The (100) facet of δ-yttrium disilicate in Pnma, #62 (terminated by 2 O, with Si beneath, from the bulk band edges) was studied in DFT-HSE06, where its surface EA equals 2.13 eV.
Ag2AuIn in I4/mmm was studied in DFT-r2SCAN, where its calculated Eg equals 0.00 eV.
monoclinic Sc6AsSe5 in C2/m, #12 was studied in DFT-r2SCAN, where its unscreened plasma frequency equals 3.62 eV, its rms Fermi velocity ⟨v_F²⟩^(1/2) equals 4.59 ×10⁵ m/s, its ρ·λ equals 18.4 ×10⁻¹⁶ Ω m², its plasma frequency along the direction where it is lowest equals 3.02 eV, its ħω_p (max) equals 3.99 eV and its resistivity × MFP along the best axis equals 15.6 ×10⁻¹⁶ Ω m².
Within DFT-r2SCAN, half-Heusler AlLiGe (at T = 300 K) is found to have a 100 × F_cubic/F_harmonic at classical thermal displacements of 19, a % of heat-carrying phonon scattering from 4ph processes of 4 and a Wigner coherence term as a percentage of total κL of 1.